Computed values

Formula & Space group & Method & Result \\
\hline
La3Cu2Al2 & Immm & r2SCAN & bare Drude plasma energy 2.71 eV; smallest eigenvalue of the unscreened plasma frequency tensor 2.08 eV; lowest plasmon energy 12.18 eV; Q_LSP (−ε′/ε″) at 633 nm 0.38; absorptance averaged over the solar spectrum in the opaque limit 38 %; daylight transmission at 10 nm thickness 28 % \\
YCo3Cu2 & P6/mmm & r2SCAN & bare Drude plasma energy 3.33 eV; lowest plasmon energy 10.37 eV; Q_LSP (−ε′/ε″) at 633 nm 0.08; absorptance averaged over the solar spectrum in the opaque limit 40 %; daylight transmission at 10 nm thickness 21 %; bandwidth of hyperbolic dispersion 0.00 eV \\
Mg4Au3Ge & P4/mmm & r2SCAN & bare Drude plasma energy 8.32 eV; smallest eigenvalue of the unscreened plasma frequency tensor 7.26 eV; lowest plasmon energy 9.77 eV; Q_LSP (−ε′/ε″) at 633 nm 2.6; absorptance averaged over the solar spectrum in the opaque limit 13 %; daylight transmission at 10 nm thickness 27 % \\
MnAgZn2 & Fm-3m & r2SCAN & bare Drude plasma energy 7.43 eV; lowest plasmon energy 12.28 eV; Q_LSP (−ε′/ε″) at 633 nm 1.3; absorptance averaged over the solar spectrum in the opaque limit 32 %; daylight transmission at 10 nm thickness 51 %; absorptive part ε2 of the interband dielectric function averaged from 800 to 2500 nm 12 \\
CaPt4Si12 & Im-3 & r2SCAN & bare Drude plasma energy 4.02 eV; lowest plasmon energy 18.38 eV; Q_LSP (−ε′/ε″) at 633 nm 0.36; absorptance averaged over the solar spectrum in the opaque limit 37 %; daylight transmission at 10 nm thickness 36 %; absorptive part ε2 of the interband dielectric function averaged from 800 to 2500 nm 52 \\
AgAu6Sb & Fmmm & r2SCAN & bare Drude plasma energy 6.03 eV; smallest eigenvalue of the unscreened plasma frequency tensor 5.46 eV; Q_LSP (−ε′/ε″) at 633 nm 0.79; absorptance averaged over the solar spectrum in the opaque limit 28 %; daylight transmission at 10 nm thickness 26 %; bandwidth of hyperbolic dispersion 0.00 eV \\
Sc6SnAs2S3 & C2/m & r2SCAN & bare Drude plasma energy 3.80 eV; smallest eigenvalue of the unscreened plasma frequency tensor 3.65 eV; lowest plasmon energy 17.79 eV; absorptance averaged over the solar spectrum in the opaque limit 57 %; daylight transmission at 10 nm thickness 39 %; bandwidth of hyperbolic dispersion 0.00 eV \\
La2Pd3Cu2 & Cmcm & r2SCAN & bare Drude plasma energy 2.99 eV; smallest eigenvalue of the unscreened plasma frequency tensor 2.53 eV; lowest plasmon energy 10.30 eV; Q_LSP (−ε′/ε″) at 633 nm 0.05; absorptance averaged over the solar spectrum in the opaque limit 45 %; daylight transmission at 10 nm thickness 30 % \\
FeCo6Ga & P-6m2 & r2SCAN & bare Drude plasma energy 5.05 eV; smallest eigenvalue of the unscreened plasma frequency tensor 4.77 eV; lowest plasmon energy 14.31 eV; Q_LSP (−ε′/ε″) at 633 nm 0.26; absorptance averaged over the solar spectrum in the opaque limit 32 %; daylight transmission at 10 nm thickness 16 % \\
SrPdP & P-6m2 & r2SCAN & bare Drude plasma energy 4.94 eV; smallest eigenvalue of the unscreened plasma frequency tensor 1.55 eV; lowest plasmon energy 3.48 eV; interband absorption onset energy 0.70 eV; width of the transparent region above the plasmon frequency 0.00 eV; absorptance averaged over the solar spectrum in the opaque limit 49 % \\
ScAgAl & P63/mmc & r2SCAN & bare Drude plasma energy 5.08 eV; smallest eigenvalue of the unscreened plasma frequency tensor 4.07 eV; lowest plasmon energy 6.56 eV; Q_LSP (−ε′/ε″) at 633 nm 0.57; absorptance averaged over the solar spectrum in the opaque limit 43 %; daylight transmission at 10 nm thickness 42 % \\
YHf2B6 & P6/mmm & r2SCAN & bare Drude plasma energy 5.31 eV; smallest eigenvalue of the unscreened plasma frequency tensor 5.12 eV; lowest plasmon energy 20.50 eV; absorptance averaged over the solar spectrum in the opaque limit 51 %; daylight transmission at 10 nm thickness 28 %; bandwidth of hyperbolic dispersion 0.00 eV \\
CaY2Sc & R3m & r2SCAN & bare Drude plasma energy 1.91 eV; smallest eigenvalue of the unscreened plasma frequency tensor 1.86 eV; lowest plasmon energy 11.31 eV; Q_LSP (−ε′/ε″) at 633 nm 0.30; absorptance averaged over the solar spectrum in the opaque limit 43 %; daylight transmission at 10 nm thickness 32 % \\
Mg3Pd2PtZn3 & P-62m & r2SCAN & bare Drude plasma energy 6.04 eV; smallest eigenvalue of the unscreened plasma frequency tensor 5.48 eV; lowest plasmon energy 12.28 eV; Q_LSP (−ε′/ε″) at 633 nm 0.91; absorptance averaged over the solar spectrum in the opaque limit 30 %; daylight transmission at 10 nm thickness 39 % \\
BaAu4Ge2 & C2/m & r2SCAN & bare Drude plasma energy 3.85 eV; smallest eigenvalue of the unscreened plasma frequency tensor 2.96 eV; lowest plasmon energy 11.16 eV; absorptance averaged over the solar spectrum in the opaque limit 44 %; daylight transmission at 10 nm thickness 24 %; bandwidth of hyperbolic dispersion 0.00 eV \\
Ca4SiSb & P4/mmm & r2SCAN & bare Drude plasma energy 2.47 eV; lowest plasmon energy 0.83 eV; width of the transparent region above the plasmon frequency 0.36 eV; absorptance averaged over the solar spectrum in the opaque limit 70 %; daylight transmission at 10 nm thickness 53 %; bandwidth of hyperbolic dispersion 0.00 eV \\
Ba2YO4 & I4/mmm & r2SCAN & bare Drude plasma energy 1.55 eV; smallest eigenvalue of the unscreened plasma frequency tensor 1.12 eV; lowest plasmon energy 0.95 eV; width of the transparent region above the plasmon frequency 0.02 eV; absorptance averaged over the solar spectrum in the opaque limit 72 %; daylight transmission at 10 nm thickness 98 % \\
MgPt2Zn & I4/mmm & r2SCAN & bare Drude plasma energy 7.29 eV; smallest eigenvalue of the unscreened plasma frequency tensor 6.62 eV; lowest plasmon energy 16.11 eV; Q_LSP (−ε′/ε″) at 633 nm 0.43; absorptance averaged over the solar spectrum in the opaque limit 34 %; daylight transmission at 10 nm thickness 29 % \\
HfRh2Pd & P4/mmm & r2SCAN & bare Drude plasma energy 5.44 eV; smallest eigenvalue of the unscreened plasma frequency tensor 5.23 eV; lowest plasmon energy 10.06 eV; absorptance averaged over the solar spectrum in the opaque limit 42 %; daylight transmission at 10 nm thickness 26 %; bandwidth of hyperbolic dispersion 0.00 eV \\
SrPdZn2Sn & Imm2 & r2SCAN & bare Drude plasma energy 4.86 eV; smallest eigenvalue of the unscreened plasma frequency tensor 4.65 eV; lowest plasmon energy 11.48 eV; Q_LSP (−ε′/ε″) at 633 nm 0.21; absorptance averaged over the solar spectrum in the opaque limit 38 %; daylight transmission at 10 nm thickness 25 % \\
Sr2IrGa3 & P63/mmc & r2SCAN & bare Drude plasma energy 3.54 eV; smallest eigenvalue of the unscreened plasma frequency tensor 2.94 eV; lowest plasmon energy 13.08 eV; absorptance averaged over the solar spectrum in the opaque limit 47 %; daylight transmission at 10 nm thickness 25 %; bandwidth of hyperbolic dispersion 0.00 eV \\
Mg5Au4Ge & P4/mmm & r2SCAN & bare Drude plasma energy 8.14 eV; smallest eigenvalue of the unscreened plasma frequency tensor 7.09 eV; lowest plasmon energy 9.39 eV; Q_LSP (−ε′/ε″) at 633 nm 2.5; absorptance averaged over the solar spectrum in the opaque limit 13 %; daylight transmission at 10 nm thickness 27 % \\
Mo2Al & P-3m1 & r2SCAN & bare Drude plasma energy 5.99 eV; smallest eigenvalue of the unscreened plasma frequency tensor 5.33 eV; lowest plasmon energy 21.46 eV; absorptance averaged over the solar spectrum in the opaque limit 42 %; daylight transmission at 10 nm thickness 15 %; bandwidth of hyperbolic dispersion 0.00 eV \\
HfCoSi & Cmcm & r2SCAN & bare Drude plasma energy 4.14 eV; smallest eigenvalue of the unscreened plasma frequency tensor 2.62 eV; lowest plasmon energy 19.75 eV; Q_LSP (−ε′/ε″) at 633 nm 0.01; absorptance averaged over the solar spectrum in the opaque limit 46 %; daylight transmission at 10 nm thickness 30 % \\